Calculated properties

Q: What does r2SCAN+SOC give for Ba5SiO4Br6 in C2/c?
A: The valence spin splitting is 0.00 meV, the valence spin splitting coefficient α is 0.00 eV Å, the conduction spin splitting is 0.00 meV and the conduction spin splitting coefficient α is 0.00 eV Å.

Q: What does r2SCAN+U and HSE06 give for Mg2CoNb2O8 in C2/c?
A: The strongest infrared line is 668 cm-1, the strongest infrared line's intensity is 1670 km/mol, the total infrared intensity is 13201 km/mol and the highest polar longitudinal frequency is 865 cm-1.

Q: What does r2SCAN meta-GGA give for the (10-10) surface of WFe2 in P63/mmc?
A: The surface energy is 3.0 J/m².

Task: estimate the GGA-PBEsol result for La3Fe2Ge4 in C2/m.
Answer: density of states within about 0.2 eV of the Fermi level 0.855 states/eV per atom, spin polarisation near the Fermi level -12.57 % and largest spin moment on one atom 0.392 μB

Task: estimate the r2SCAN meta-GGA result for Na2AuO2 in I4/mmm.
Answer: nearest neighbours (Au–O) 1.93 Å and nearest neighbours (Na–O) 2.34 Å

Task: estimate the r2SCAN+SOC result for Tl3WO3F3 in R3.
Answer: valence spin splitting 0.00 meV and conduction spin splitting 220 meV

Q: What does r2SCAN meta-GGA give for a Zn substitutional on Ga (site 3 of 3) in Y2PdCu3Ga4 in C222 (1/12 substitution)?
A: The substitution energy is 0.6 eV.

Task: estimate the r2SCAN shifted to the HSE06 gap result for CrSnSe2 in P1.
Answer: refractive index at long wavelengths 3.29, electronic permittivity 10.8, refractive index at 589 nm 4.03, birefringence at long wavelengths 0.124, birefringence at 589 nm 0.148 and onset of direct absorption at 1 per μm 1.46 eV